DFT results

melt-quenched amorphous O-Sn (33.3 at.% Sn, balance O), interstitial F atom (F_{i}) by HSE06 (remark: this method missed its lab check; a learned potential made the glass; often inside a band) => standard deviation over sites of the vertical level above valence band (charge 0 to -1) 0.26 eV